Calculated properties

Compound & Symmetry & Case & Functional & Remark & Surface energy [J/m2] \\
\hline
Zn2Sn2SbP3 & C2 & (31-1) surface & r2SCAN meta-GGA & may be polar & 0.73 \\
Ti$_{3}$Ir$_{2}$In$_{3}$ & P$\bar{6}$2m, #189 & (20$\bar{2}$1)-oriented surface & r2SCAN meta-GGA & - & 1.66 \\
CeCr$_{2}$Si$_{2}$C & P4/mmm, #123 & (101)-oriented surface, top layer half a plane of CrC, then Si & r2SCAN meta-GGA & - & 1.74 \\
Mg3HfRh4 & P4/mmm & (111) surface & r2SCAN meta-GGA & - & 2.07 \\